When Y3Pd8Zn (R3m) is calculated with DFT (r2SCAN), the imaginary dielectric function ε2 (interband only) at 0.5 eV is 72, the imaginary dielectric function ε2 (interband only) at 0.75 eV is 57, the imaginary dielectric function ε2 (interband only) at 1 eV is 42, the imaginary dielectric function ε2 (interband only) at 1.25 eV is 28, the imaginary dielectric function ε2 (interband only) at 1.5 eV is 21 and the imaginary dielectric function ε2 (interband only) at 2 eV is 23. When C7H8BrCuNO (P-1, no. 2) is calculated with r²SCAN+rVV10, the elastic constant C45 is -1.1 GPa, the elastic constant C46 is 0.3 GPa and the elastic constant C56 is -0.1 GPa. We ran r²SCAN+rVV10 on Zr5Pb2Te (110) (Cmcm, no. 63) and found that its surface formation energy is 1.33 J/m². We ran r²SCAN+rVV10 on a self-trapped electron polaron in laurionite-type barium hydroxide iodide (remark: no self-trapped carrier was found) and found that its trapping energy is 0.00 eV. We ran DFT (r2SCAN) on Hf5Zn4Al (P4/mmm, no. 123) and found that its imaginary dielectric function ε2 (interband only) at 0.5 eV is 54, its imaginary dielectric function ε2 (interband only) at 0.75 eV is 33, its imaginary dielectric function ε2 (interband only) at 1 eV is 24, its imaginary dielectric function ε2 (interband only) at 1.25 eV is 29, its imaginary dielectric function ε2 (interband only) at 1.5 eV is 29 and its imaginary dielectric function ε2 (interband only) at 2 eV is 26. When a-S-Sb-Ge (33 at.% Sb and 32 at.% Ge, balance S) is calculated with r²SCAN+rVV10 (remark: a learned potential made the glass; this method failed its lab check; its conductivities tend to be low), the Allen–Feldman κ at 100 K is 0.156 W m⁻¹ K⁻¹, the Allen–Feldman κ at 150 K is 0.167 W m⁻¹ K⁻¹, the Allen–Feldman κ at 200 K is 0.172 W m⁻¹ K⁻¹, the Allen–Feldman κ at 250 K is 0.174 W m⁻¹ K⁻¹, the Allen–Feldman κ at 400 K is 0.177 W m⁻¹ K⁻¹ and the Allen–Feldman κ at 500 K is 0.178 W m⁻¹ K⁻¹. When Zn3SnO5 (Pmn2_1, no. 31) is calculated with PET-MAD, harmonic, on a structure that the potential relaxed and DFT didn't, the frequency of the softest zone-centre optic mode with a machine-learning interatomic potential (negative when imaginary) is 36 1/cm, the ω_max(Γ) (MLIP, no LO-TO splitting) is 701 1/cm, the lowest cell-doubling zone-boundary phonon frequency (MLIP, imaginary modes shown as negative) is 18 1/cm, the largest imaginary phonon frequency from a machine-learning potential (given as negative, 0 if none) is 0 1/cm, the phonon ω_max (MLIP) is 717 1/cm and the ⟨ωph⟩ (ML potential) is 337 1/cm. We ran DFT (r2SCAN) on KNaGdNbO5 (P4/nmm, no. 129) and found that its effective density of states for holes at T = 300 K is 5.9e+19 cm⁻³, its energy offset ΔE to the next same-spin valence band is 0.63 eV and its magnitude of the VBM offset between spin channels is 0.58 eV. When an interstitial H atom in marcasite iron ditelluride (Pnnm, no. 58) (under the most favorable growth conditions for the defect) is calculated with r²SCAN with HSE06 band edges, the ΔHf (EF = E_VBM + Eg/2) is 1.79 eV. When a substitutional Li impurity at the Cd site in stannite Ag2CdGeSe4 (under the most favorable growth conditions for the defect) is calculated with r²SCAN+rVV10 with HSE06 band edges, the ΔHf (EF = E_VBM + Eg/2) is 0.24 eV. We ran DFT (r2SCAN) on LaPd2O4 (I4_1/a, no. 88) and found that its mean local plus induced spin moment per Pd atom is 0.25 μ_B. When Y(SeO3)Br (Pnma, no. 62) is calculated with DFT (r2SCAN), the electron effective mass along b is 1.1 mₑ, the me* along c is 13 mₑ and the electron effective mass me* along the a direction is 18 mₑ. When Ba3Ag4In4 (Immm, no. 71) is calculated with DFT (r2SCAN), the mean atomic volume is 30.0 Å^3/atom. When a substitutional Ru impurity at the Mo site in molybdenite (molybdenum disulfide) (P6_3/mmc, no. 194) (under the most favorable growth conditions for the defect) is calculated with r²SCAN+rVV10 with HSE06 band edges, the E_form at the VBM (q = +2) is 1.73 eV, the E_form at the VBM (q = +1) is 1.75 eV, the E_form at the VBM (q = 0) is 2.29 eV, the E_form at the VBM (q = -1) is 3.55 eV and the E_form at the VBM (q = -2) is 5.28 eV. When La4Pd3Sn (Pmm2, no. 25) is calculated with DFT (r2SCAN), the DOS(EF) is 0.67 per eV per atom. We ran r²SCAN with HSE06 band edges on Al on Zr's site in orthorhombic-I ZrO2 (Pbca) and found that its zero-phonon line for electron capture in charge state 0 is 4.28 eV, its average vibrational quantum for electron capture by a centre of charge 0 is 59 meV and its peak photon energy emitted if electron capture by the 0 charge state is radiative is 3.34 eV. When La2Ir3Pd2B4 (Fmmm, no. 69) is calculated with DFT (r2SCAN), the EFG tensor eigenvalue Vzz for La is 20.6 ×10²¹ V/m², the ηQ(La) is 0.65, the magnitude of CQ(La) is 102 MHz, the highest pure quadrupole resonance frequency of lanthanum is 21.0 MHz, the EFG tensor eigenvalue Vzz for Pd is -5.26 ×10²¹ V/m² and the ηQ(Pd) is 0.92. When trirutile Ta2VO6 (evaluated at temperature T = 600 K) is calculated with r²SCAN+U, the 3rd-order/2nd-order force ratio in percent for thermal displacements with classical statistics is 22, the Γ_4ph as a percentage of Γ_total for heat-carrying phonons is 19 and the 100 × κC/(κP + κC) is 16. We ran r²SCAN+rVV10 on a ScAl3(100)/NaN3(01-12) stack (remark: this method failed a lab check: work of separation) and found that its work of interfacial separation is 0.57 J/m². When ZnMg3SeTe2S (Pm) is calculated with PET-MAD-S 1.6 (machine-learned potential), the shear sound speed (polycrystalline) is 2.220 km s⁻¹ and the Debye temperature ΘD from the average sound velocity is 244.7 K. When Th2Rh5Ge2 (P4/mmm, no. 123) is calculated with DFT (r2SCAN), the maximum ρλ over the transport axes is 44.1 ×10⁻¹⁶ Ω m². When AgZnAsS3 (Cc) is calculated with DFT (r2SCAN), the wavenumber ν̃ of the most intense IR line is 260 1/cm, the integrated intensity of the strongest infrared absorption band is 257 km/mol, the total infrared absorption intensity is 1676 km/mol and the maximum polar-mode LO frequency ωLO is 392 1/cm. We ran DFT (r2SCAN) on Y3Sc3IrGe2 (Amm2, no. 38) and found that its net spin moment is 0.00 μ_B/atom. When ABW-type RbAlSiO4 is calculated with DFT (r2SCAN), the magnitude of CQ(Al) is 0.933 MHz, the highest pure quadrupole resonance frequency of aluminum is 0.248 MHz, the EFG tensor eigenvalue Vzz for Si is -0.27 ×10²¹ V/m² and the ηQ(Si) is 0.53.